Simulation summary

| formula | space group | functional | result |
|---|---|---|---|
| Al2 Co1 Mg1 | Cmcm, No. 63 | GGA-PBE | volume of the conventional unit cell (Z = 4) 252.5 Å³ |
| Mg2GeO4 | Fd-3m | r²SCAN | unit cell volume 561.1 Å³; number of formula units Z 8; volume per atom 10.02 Å³ |
| As1 Ba1 Cr1 | P4/nmm, No. 129 | r²SCAN+rVV10 | volume of the unit cell 153.0 Å³; number of atoms in the cell 6; volume per atom 25.50 Å³ |
| Cu1 Se3 Ti1 Tl1 | P21/m, No. 11 | HSE | unit cell volume 279.6 Å³; number of formula units Z 2; volume per atom 23.30 Å³ |
| C3H9Li2NO7S | P-1, No. 2 | r²SCAN+rVV10 | unit cell volume (Z = 2) 399.3 Å³ |
| Cu1 Rb2 S4 Ta1 | Fddd, No. 70 | r²SCAN | cell volume (64 atoms) 1818 Å³ |
| HfTiTaFe | Fmmm | r²SCAN | unit cell volume (32 atoms) 532.8 Å³ |
| Cu2 Pt1 | P-62m, No. 189 | MACE-MPA-0 (machine-learned potential) | volume of the conventional unit cell (Z = 3) 123.2 Å³ |
| Al1 Li1 Sc1 Zn1 | F-43m, No. 216 | r²SCAN | unit-cell volume 256.1 Å³; number of formula units Z 4 |
| BaSr2Ge3O9 | P-1 | HSE | volume of the conventional unit cell (30 atoms) 468.9 Å³ |
| BaAg5Ga2 | Immm | r²SCAN+D4 | volume of the conventional unit cell (Z = 2) 337.3 Å³ |
| NbMoNi3Al3 | Pmm2 | r²SCAN | unit cell volume (Z = 1) 106.9 Å³; volume per atom 13.36 Å³ |
| Ir2 La2 Pd1 Zn1 | C2/m, No. 12 | BEEF-vdW | cell volume 239.4 Å³; number of formula units Z 2 |
| La36 Mo5 O72 S1 | P-1, No. 2 | r²SCAN | unit-cell volume (114 atoms) 1811 Å³; volume per atom 15.89 Å³ |
| tetragonal perovskite barium titanium oxide | - | r²SCAN+SOC | unit cell volume 64.90 Å³; number of atoms in the cell 5 |
| BaSnS2 | R-3m | PET-OMat-S (machine-learned potential) | unit cell volume (hexagonal axes, 12 atoms) 354.1 Å³ |
| KLiO | P63/mmc | GGA-PBE | cell volume 85.78 Å³; number of formula units Z 2 |
| GeTiO3 | P4mm | HSE | conventional cell volume 64.02 Å³; number of formula units Z 1 |
| Be4 S5 Zn1 | I-4, No. 82 | r²SCAN | volume of the conventional unit cell (Z = 2) 307.0 Å³ |
| Cs2AgGaBr6 | P4/mmm | HSEsol | unit-cell volume (10 atoms) 309.9 Å³; volume per atom 30.99 Å³ |
| β-hafnium nitride bromide | - | rVV10 | volume of the conventional unit cell (hexagonal axes, Z = 6) 339.2 Å³; volume per atom 18.84 Å³ |
| Mo3 N4 Nb1 | C2/m, No. 12 | PET-MAD-S 1.6 (machine-learned potential) | cell volume 327.1 Å³; number of atoms in the cell 32 |
| Pb1 Sc3 | Pm-3m, No. 221 | r²SCAN | cell volume V 94.44 Å³; number of formula units Z 1 |
| CoPbH3 | Cmcm | rev-vdW-DF2 | volume of the unit cell (20 atoms) 226.4 Å³ |